| formula | symmetry | system | theory | remark | result |
|---|---|---|---|---|---|
| Ca2SnO4 | Imma, orthorhombic | H interstitial | r2SCAN with HSE06 band edges | further charges may be stable | transition level above valence band (+1/-1) 3.40 eV; transition level below conduction band (+1/-1) 0.34 eV |
| K2Pb2USe6 | C2/m | - | r2SCAN+rVV10 | - | energy above hull 57 meV/atom; cohesive energy 3.84 eV/atom; density 5.63 g/cm³; formation energy with spin-orbit coupling -1.071 eV/atom |
| RbLiSm2S4 | Cmcm | - | r2SCAN+rVV10 shifted to the HSE06 gap | - | refractive index at long wavelengths 2.25; electronic permittivity 5.05; refractive index at 589 nm 2.37; birefringence at long wavelengths 0.051; birefringence at 589 nm 0.069; onset of direct absorption at 1 per μm 3.10 eV |
| film of Ga (010) on A-type sesquioxide-structured La2O3 (0001) | - | - | r2SCAN+rVV10 | - | spacing 1.79 Å |
| HfZrRu2Sb2 | P-4m2 | - | SCAN+rVV10 | - | formation energy -0.70 eV per atom |
| amorphous Si72H28 at 2.260 g/cm³ | - | - | r2SCAN+rVV10 | a learned potential made the glass | Cahill-Pohl minimum thermal conductivity at 300 K 1.2 W/(m K); Cahill-Pohl minimum thermal conductivity at high temperature 1.4 W/(m K); longitudinal speed of sound 7.33 km/s; transverse speed of sound 4.09 km/s |
| ScBi2SbS6 | P1 | +2.4% uniaxial strain along [001], other dimensions held | DFT (r2SCAN) | - | calculated band gap 2.00 eV |
| Mg2Sn2As3P | C2, monoclinic | - | r2SCAN+rVV10 | without LO-TO splitting | highest zone-center phonon frequency 344 cm⁻¹ |
| ZrNb2Rh5 | Pbam, orthorhombic | - | DFT (r2SCAN) | - | mean interband ε2 from 800 to 2500 nm 47 |
| Sc2S3 | Fddd, orthorhombic | S-site P, Wyckoff position 32h (0.12, 0.37, 0.21), at the chemical potential limit most favourable to the defect | r2SCAN with HSE06 band edges | further charges may be stable | formation energy with Fermi level at valence band top (charge +3) -0.41 eV; formation energy with Fermi level at valence band top (charge +2) 0.85 eV; formation energy with Fermi level at valence band top (charge +1) 1.02 eV; formation energy with Fermi level at valence band top (charge 0) 1.69 eV; formation energy with Fermi level at valence band top (charge -1) 2.48 eV |
| BiCuO3 | Fd-3m, cubic | - | r2SCAN+U | - | volume 12.5 Å³ per atom |
| CsYNi4Hf4Te10 | Cm, monoclinic | - | DFT (r2SCAN) | - | net magnetic moment 0.00 μB per atom |
| Ca2Au2Ge | C2/c | - | DFT (r2SCAN) | - | states at Fermi level with spin-orbit coupling 0.28 per eV per atom |
| HfPtCuZn | F-43m | - | DFT (r2SCAN) | - | interband ε2 (0.5 eV) 55; interband ε2 (0.75 eV) 26; interband ε2 (1 eV) 31; interband ε2 (1.25 eV) 33; interband ε2 (1.5 eV) 22; interband ε2 (2 eV) 8.4 |
| Eu2PdH4 | Pnma | - | r2SCAN shifted to the HSE06 gap | - | calculated onset above band gap 0.26 eV; onset of direct absorption at 10 per μm 2.01 eV; direct absorption at 589 nm 19 per μm; efficiency of an ideal solar cell 0.5 μm thick by direct absorption 20.8 % |
| Rb2LaYS4 | P2/m, monoclinic | - | r2SCAN+rVV10 shifted to the HSE06 gap | - | refractive index at 589 nm (perpendicular to the ab plane) 2.15; refractive index at 589 nm (along b) 2.27; refractive index at 589 nm (along a) 2.27 |
| Rb3Nb(O2)4 | I-42m, tetragonal | - | DFT (r2SCAN) | - | elastic constant (C11) 77.1 GPa; elastic constant (C12) 25.3 GPa; elastic constant (C13) 15.9 GPa; elastic constant (C33) 49.3 GPa; elastic constant (C44) 10.9 GPa; elastic constant (C66) 13.3 GPa |
| CaCuScTe3 | Pnma, orthorhombic | - | r2SCAN+rVV10 | - | energy above hull 5 meV/atom; cohesive energy 4.27 eV/atom; density 5.51 g/cm³; formation energy with spin-orbit coupling -1.245 eV/atom |
| amorphous Zn36In24Sn22Mg18 oxide | - | - | r2SCAN+rVV10 | a learned potential made the glass | density 5.81 g/cm³ |
| Ca2Rh3Al | R-3m | neutral Rh-on-Al antisite, 24-atom cell, from the pure elements | SOGGA | doubtful: it includes the strain energy of another functional's geometry | formation energy 1.52 eV |
| RbCaLaCl6 | P-31c | - | hybrid DFT (HSE06) | - | calculated band gap 6.76 eV |
| YVFe2 | P4/mmm, tetragonal | - | DFT (r2SCAN) | - | states at the Fermi level per eV per atom of its element (Y 4d) 0.80; states at the Fermi level per eV per atom of its element (V 3d) 0.64; states at the Fermi level per eV per atom of its element (Fe 3d) 1.53 |
| theta-TaN | - | -0.75% (10-10) biaxial strain | DFT (PBEsol) | - | lowest optical phonon at the zone centre (negative if imaginary) 537.9 cm⁻¹ |
| PdAgAuAl | P4mm, tetragonal | - | DFT (r2SCAN) | - | electrons per atom (filled shells, Al 3p) 2.3; band centre from the Fermi level (filled shells, Al 3p) -4.60 eV |
| La5ScAs6 | C2/m, monoclinic | - | hybrid DFT (HSE06) | - | density of states within about 0.4 eV of the Fermi level 0.065 states/eV per atom |
| KCo(HCO2)3 | C2/c, monoclinic | - | r2SCAN+U | - | density 2.36 g/cm³; energy above competing phases 117 meV/atom |
| Pm-3m ThTe (100)/Fd-3m Ti2C (100) interface | - | - | r2SCAN+rVV10 | - | work of separation 2.61 J/m²; shortest distance across 2.64 Å; contact potential 0.112 eV |
| VRh4Zn3 | Pmmm, orthorhombic | - | DFT (r2SCAN) | - | elastic constant (C44) 54.9 GPa; elastic constant (C55) 110 GPa; elastic constant (C66) 104 GPa |
| monoclinic ZrO2 | P2_1/c, monoclinic | Zr-site Sr complexed with an O vacancy | hybrid DFT (HSE06) | the host may rearrange around Sr_Zr–v_O(+2); the host may rearrange around Sr_Zr(+2) | binding energy (positive if they attract) (Fermi level at the host's own trapped hole's level) 0.56 eV |
| Ca4RuO6 | R-3c, rhombohedral | neutral O vacancy, O-rich conditions | DFT (r2SCAN) | - | unrelaxed formation energy 5.50 eV; change of net moment 0.0 μB |
| Mg14NiMnO16 | Pmmm | - | r2SCAN+U | - | rms displacement at 298 K (Mn, a) 0.059 Å; rms displacement at 298 K (Mn, b) 0.062 Å; rms displacement at 298 K (Mn, c) 0.063 Å; rms displacement at 298 K (O, a) 0.063 Å; rms displacement at 298 K (O, b) 0.064 Å; rms displacement at 298 K (O, c) 0.064 Å |
| Nb2CoPt5 | Amm2, orthorhombic | - | DFT (r2SCAN) | metallic, and in good metals electrons carry most of the heat | bulk over shear modulus 2.44; longitudinal sound speed 4.87 km/s; transverse sound speed 2.50 km/s; mean sound speed 2.80 km/s; Debye temperature 337 K; minimum lattice thermal conductivity 0.89 W/(m K) |